Calculated properties

crystal, space group, functional, result
Sr2SeH2, I4/mmm, r2SCAN meta-GGA, cell volume V 203.0 Å³; number of formula units Z 2
Th2Mn3Si, R-3m, r2SCAN meta-GGA, cell volume V (hexagonal axes) 354.2 Å³; number of atoms in the cell 18
tetragonal Zn2InSb2, "I4/mmm, tetragonal", r2SCAN meta-GGA, cell volume V (Z = 2) 253.5 Å³
cubic K2HfWO6, "Fm-3m, cubic", GGA-PBEsol, cell volume V (Z = 4) 514.1 Å³; volume per atom 12.85 Å³
tetragonal As2O3, "P4122, tetragonal", r2SCAN+D4, cell volume V 277.0 Å³; number of atoms in the cell 20; volume per atom 13.85 Å³
hexagonal YPt2Sn, "P63/mmc, hexagonal", r2SCAN meta-GGA, cell volume V 161.3 Å³; number of formula units Z 2; volume per atom 20.16 Å³
ThSiSe, I4/mmm, HSE06 hybrid DFT, cell volume V 279.9 Å³; number of formula units Z 4
tetragonal TaVCo4Mo2, "P-4m2, tetragonal", PET-OMat-S (machine-learned potential), cell volume V (8 atoms) 104.4 Å³; volume per atom 13.05 Å³